Simulation summary

formula  symmetry  method  result
tetragonal V2CoRh  #123  r2SCAN + SOC  orbital contribution to the Co magnetic moment with spins oriented along the c axis 0.043 μ_B; orbital contribution to the Rh magnetic moment with spins oriented along the c axis 0.011 μ_B; μ_orb of Co (spins ∥ a) 0.045 μ_B; μ_orb of Rh (spins ∥ a) 0.006 μ_B
CoNi14Ir  Amm2  r2SCAN + SOC  μ_orb of Co (spins ∥ a) 0.086 μ_B; orbital contribution to the Co magnetic moment with spins oriented along the c axis 0.085 μ_B
tetragonal Fe4RuIr3  #139  r2SCAN + SOC  orbital contribution to the Fe magnetic moment with spins oriented along the c axis 0.069 μ_B; μ_orb of Fe (spins ∥ a) 0.070 μ_B
Mg2Co3Sn  P63/mmc  r2SCAN + SOC  orbital contribution to the Co magnetic moment with spins oriented along the c axis 0.094 μ_B; μ_orb of Co (spins ∥ a) 0.069 μ_B
Y2MnIr4P3  P-4m2  r2SCAN + SOC  orbital contribution to the Mn magnetic moment with spins oriented along the c axis 0.040 μ_B; μ_orb of Mn (spins ∥ a) 0.050 μ_B
monoclinic CrTaO4  #13  r2SCAN + SOC  Cr orbital magnetic moment (spin quantization axis along b) -0.032 μ_B
Hf3ZrCo2  Fmm2  r2SCAN + SOC  μ_orb of Co (spins ∥ a) 0.051 μ_B
orthorhombic CrRuAs2  #31  r2SCAN + SOC  orbital contribution to the Ru magnetic moment with spins oriented along the c axis 0.003 μ_B
orthorhombic Ni3RhIr2  #70  r2SCAN + SOC  μ_orb of Ir (spins ∥ a) -0.009 μ_B; orbital contribution to the Ir magnetic moment with spins oriented along the c axis -0.013 μ_B
Mn3Co  P4/mmm  r2SCAN + SOC  orbital contribution to the Co magnetic moment with spins oriented along the c axis 0.048 μ_B; μ_orb of Co (spins ∥ a) 0.049 μ_B
orthorhombic HfMn2SiC  #63  r2SCAN + SOC  μ_orb of Hf (spins ∥ a) -0.002 μ_B
MnVO3  Cmcm  r2SCAN + SOC  orbital contribution to the V magnetic moment with spins oriented along the c axis -0.011 μ_B; μ_orb of V (spins ∥ a) -0.010 μ_B
cubic Rb2TcBr6  #225  r2SCAN + SOC  orbital contribution to the Br magnetic moment with spins oriented along the c axis 0.002 μ_B; μ_orb of Br (spins ∥ a) 0.002 μ_B
Ni3AuN  Pm-3m  r2SCAN + SOC  μ_orb of Ni (spins ∥ a) 0.037 μ_B; μ_orb of Au (spins ∥ a) -0.003 μ_B; μ_orb of N (spins ∥ a) 0.003 μ_B
tetragonal CrTiSbO6  #102  r2SCAN + SOC  orbital contribution to the Cr magnetic moment with spins oriented along the c axis -0.026 μ_B; μ_orb of Cr (spins ∥ a) -0.027 μ_B
orthorhombic Fe6NiPd5  #71  r2SCAN + SOC  μ_orb of Ni (spins ∥ a) 0.048 μ_B
hexagonal Zr6FeSi2  #189  r2SCAN + SOC  μ_orb of Fe (spins ∥ a) 0.031 μ_B
tetragonal Ti4MnFe  #123  r2SCAN + SOC  orbital contribution to the Mn magnetic moment with spins oriented along the c axis 0.000 μ_B; μ_orb of Mn (spins ∥ a) 0.004 μ_B
orthorhombic CrTh2N3  #71  r2SCAN + SOC  orbital moment μL of Cr for spins parallel to [−0.02 1 0] -0.037 μ_B; orbital contribution to the Cr magnetic moment with spins oriented along the c axis -0.024 μ_B
rhombohedral MnPt3Te8  #166  r2SCAN + SOC  orbital contribution to the Mn magnetic moment with spins oriented along the c axis 0.037 μ_B; μ_orb of Mn (spins ∥ a) 0.039 μ_B
tetragonal Zr2FePt3Si4  #115  r2SCAN + SOC  orbital contribution to the Fe magnetic moment with spins oriented along the c axis 0.032 μ_B
monoclinic V3Mo2Cr2  #12  r2SCAN + SOC  Mo orbital magnetic moment (spin quantization axis along b) -0.005 μ_B
Fe2NiPt3  P4/mmm  r2SCAN + SOC  orbital contribution to the Ni magnetic moment with spins oriented along the c axis 0.080 μ_B
TaV2Ga  P4/mmm  r2SCAN + SOC  orbital contribution to the V magnetic moment with spins oriented along the c axis -0.075 μ_B; μ_orb of V (spins ∥ a) -0.061 μ_B
cubic Cs2AgFeCl6  -  r2SCAN + SOC  orbital contribution to the Ag magnetic moment with spins oriented along the c axis 0.005 μ_B; μ_orb of Ag (spins ∥ a) 0.001 μ_B
tetragonal VMnRu2  #123  r2SCAN + SOC  orbital contribution to the Ru magnetic moment with spins oriented along the c axis -0.002 μ_B; m_orb(Ru) for M ∥ [110] -0.003 μ_B
tetragonal YCo4Ge2  #136  r2SCAN + SOC  orbital contribution to the Co magnetic moment with spins oriented along the c axis 0.086 μ_B; μ_orb of Co (spins ∥ a) 0.066 μ_B
monoclinic MnZrSe4  #12  r2SCAN + SOC  Mn orbital magnetic moment (spin quantization axis along b) 0.033 μ_B; m_orb(Mn) for M ∥ [4 0 −1] 0.033 μ_B; m_orb(Zr) for M ∥ [4 0 −1] 0.002 μ_B
tetragonal YCo2B2C  #139  r2SCAN + SOC  orbital contribution to the Co magnetic moment with spins oriented along the c axis 0.032 μ_B; μ_orb of Co (spins ∥ a) 0.059 μ_B
Hf2CoIr2CuGa2  P-4m2  r2SCAN + SOC  orbital contribution to the Co magnetic moment with spins oriented along the c axis 0.046 μ_B; μ_orb of Co (spins ∥ a) 0.047 μ_B
La2TiCo16  R3m  r2SCAN + SOC  orbital contribution to the Ti magnetic moment with spins oriented along the c axis -0.018 μ_B
Ti3VIr  Pm-3m  r2SCAN + SOC  μ_orb of V (spins ∥ a) -0.011 μ_B; μ_orb of Ir (spins ∥ a) 0.013 μ_B